Calculated properties

Crystal	Symmetry	Method	Remark	Result
trigonal S6Sn2V	P-3m1	HSE03	another spin order may be lower	M_tot 1.00 μB per formula unit
Ag2GaAl2	R-3m	r²SCAN	-	net moment m per formula unit 0.00 Bohr magnetons